DFT results

Al vacancy in Ca11Al14O32 [C2] (site 2a at 0 0.74 0, in the growth that favours it most) was studied in r2SCAN with HSE06 band edges (remark: further charges may be stable), where its formation energy (charge +3, Fermi level at VBM) equals 5.75 eV, its formation energy (charge +1, Fermi level at VBM) equals 5.59 eV, its formation energy (charge 0, Fermi level at VBM) equals 6.67 eV, its formation energy (charge -1, Fermi level at VBM) equals 8.47 eV, its formation energy (charge -2, Fermi level at VBM) equals 10.76 eV and its formation energy (charge -3, Fermi level at VBM) equals 14.59 eV.
I on Se's site in Sn2P2Se6 [P21/c] (site 4e at 0.1 0.19 0.94, in the growth that favours it most) was studied in r2SCAN+rVV10 with HSE06 band edges, where its formation energy (charge +1, Fermi level at VBM) equals 0.72 eV and its formation energy (charge -1, Fermi level at VBM) equals 2.88 eV.
Within r2SCAN with HSE06 band edges, F on the O site in polar orthorhombic zirconium(IV) oxide (Wyckoff position 4a at (0.13, 0.43, 0.36), chemical potentials most favourable to the defect) (remark: further charges may be stable) is found to have a formation energy (charge +1, Fermi level at VBM) of -4.30 eV and a formation energy (charge 0, Fermi level at VBM) of 0.61 eV.
Cl on the Se site in YSeF (yttrium selenide fluoride) [P2$_{1}$/m] (Wyckoff site 2e at 0.16, 0.25, 0.99, growth conditions giving the lowest defect formation energy) was studied in r2SCAN with HSE06 band edges (remark: further charges may be stable), where its formation energy (charge +1, Fermi level at VBM) equals -1.86 eV.